{"formula": "PrPtPdGa", "sg": "P63mc", "xc": "PET-OMat-S (machine-learned potential)", "cell volume V (Z = 2) [Å³]": 164.4, "volume per atom [Å³]": 20.56}
{"formula": "tetragonal Na₇InS₃", "sg": "P4/nmm", "xc": "r²SCAN+rVV10", "unit cell volume [Å³]": 1026, "number of atoms in the cell": 44}
{"formula": "BaPbTi2O6", "sg": "Amm2", "xc": "PET-OMAD-S+D3(BJ) (machine-learned potential)", "unit cell volume [Å³]": 244.1, "number of formula units Z": 2, "volume per atom [Å³]": 12.20}
{"formula": "tetragonal La₃MoAs₅", "sg": "P4bm", "xc": "r²SCAN+rVV10", "unit cell volume (Z = 8) [Å³]": 1801}
{"formula": "MgSnSe2", "sg": "P4/mmm", "xc": "DFT (PBEsol)", "unit cell volume (4 atoms) [Å³]": 94.73}
{"formula": "gamma-Nb₄N₃", "xc": "PET-OMat-S (machine-learned potential)", "cell volume V (14 atoms) [Å³]": 170.9}
{"formula": "ZrWO5", "sg": "Pm", "xc": "CHGNet 0.3.0 (machine-learned potential)", "unit cell volume [Å³]": 100.1, "number of formula units Z": 1}
{"formula": "PtZn2Al6", "sg": "Immm", "xc": "DFT (r2SCAN)", "volume of the unit cell [Å³]": 308.3, "number of atoms in the cell": 18}
{"formula": "tetragonal ZrPbGeTe", "sg": "P4/nmm", "xc": "DFT (r2SCAN)", "unit cell volume (8 atoms) [Å³]": 207.7, "volume per atom [Å³]": 25.96}
{"formula": "cubic ZrS₂", "sg": "Pa-3", "xc": "GFN1-xTB (tight binding)", "volume of the conventional unit cell (Z = 4) [Å³]": 249.6}
{"formula": "K2MgGeTe4", "sg": "I-42m", "xc": "r²SCAN+rVV10", "unit cell volume (16 atoms) [Å³]": 520.8}
{"formula": "BiVMoO7", "sg": "P21", "xc": "r²SCAN+rVV10", "volume of the conventional unit cell (20 atoms) [Å³]": 246.2}